Simulation summary

Cu₂MgSiSe₂S₂ [Fmm2], vanadium-on-Mg substitution | DD-RSH-CAM | transition level below conduction band (+1/0) 2.56 eV
SrZn2O3 [Immm], Co on Zn's site | r2SCAN with HSE06 band edges (remark: further charges may be stable) | transition level below conduction band (+2/+1) 2.41 eV | transition level above valence band (+1/0) 1.57 eV | transition level below conduction band (+1/0) 1.41 eV